Q: What does PBEsol give for Cs₂AgInClF₅ in #107?
A: The unit cell volume (Z = 2) is 406.3 Å³.

Task: estimate the HSE06 result for ZnAl10O16 in R3m.
Answer: unit cell volume (hexagonal axes) 750.1 Å³ and number of formula units Z 3

Q: What does HSE06+D3 give for C10H8N2 in P21/c?
A: The unit cell volume (Z = 2) is 420.5 Å³.

Q: What does r2SCAN+rVV10 give for magnesium manganese nitride (Mg₂MnN₂) in #12?
A: The unit cell volume (Z = 8) is 471.2 Å³.

Task: estimate the HSE06 result for intermetallic Zr₈Nb in #139.
Answer: unit cell volume (Z = 2) 404.1 Å³ and volume per atom 22.45 Å³

Q: What does r2SCAN give for NaAc2FeSe6 in Fm-3m?
A: The unit cell volume is 1004 Å³ and the number of atoms in the cell is 40.

Q: What does r2SCAN give for SrCrTeO₆ in #163?
A: The unit cell volume (18 atoms) is 244.8 Å³.

Q: What does PBEsol give for ordered Ta₀.₇₅Nb₀.₂₅N in #44?
A: The unit cell volume is 170.4 Å³ and the number of atoms in the cell is 16.